Simulation summary

[MACE-MPA-0 (machine-learned potential)] orthorhombic Cu2MgO4Zn [Pmmm, orthorhombic]: volume of the conventional unit cell = 77.84 Å³, number of formula units Z = 1
[r2SCAN+rVV10] monoclinic O7PTmW [Pm, monoclinic]: volume of the conventional unit cell = 280.0 Å³, number of atoms in the cell = 20
[DFT-r2SCAN] trigonal C3HfZr2 [P-3m1, trigonal]: volume of the conventional unit cell (6 atoms) = 77.16 Å³
[r2SCAN+rVV10] monoclinic BrF2Ir [C2/m, monoclinic]: volume of the conventional unit cell (Z = 4) = 277.1 Å³